First-principles data

Crystal & Space group & Functional & Unit cell volume [Å³] & Number of atoms in the cell \\
\hline
SnSi5C6 & P3m1 & PET-OMat-S (machine-learned potential) & 136.9 & 12 \\